Calculated properties

r2SCAN with spin-orbit coupling run on tetragonal HgTh2N2Se2 (P42/nmc) finished: band gap with spin-orbit coupling in r2SCAN = 1.18 eV